DFT results

| Formula | Space group | Method | Conventional cell volume [Å³] | Number of atoms in the cell | Volume per atom [Å³] |
|---|---|---|---|---|---|
| Al2SnO4 (aluminum tin oxide) | Ama2 | hybrid DFT (HSE06) | 395.9 | 28 | 14.14 |